We ran r2SCAN on AgIrBa₂C (space group P4/mmm) and found that its electrons per atom (filled shells, Ba 5p) is 6.0, its band centre from the Fermi level (filled shells, Ba 5p) is -13.77 eV, its electrons per atom (filled shells, Ir 5d) is 8.0, its band centre from the Fermi level (filled shells, Ir 5d) is -2.43 eV, its electrons per atom (filled shells, Ag 4d) is 9.9 and its band centre from the Fermi level (filled shells, Ag 4d) is -4.86 eV.
We ran rMS-RPBEl on HfSn2TiS8 (space group C2/m) and found that its calculated smallest direct gap is 0.426 eV.
When F on the O site complexed with H at an interstitial site in zirconium silicate (space group I4₁/amd) is calculated with HSE06, the metastable transition level above valence band (+2/+1) is 5.47 eV, the metastable transition level below conduction band (+2/+1) is 0.98 eV, the metastable transition level above valence band (+1/0) is 2.45 eV and the metastable transition level below conduction band (+1/0) is 4.00 eV.
When a neutral missing Se atom (site 3 of 3) in Zn₇SSe₆ (space group Imm2) (28-atom cell, from the pure elements) is calculated with optB88-vdW (remark: doubtful: it includes the strain energy of another functional's geometry), the formation energy is 3.5 eV.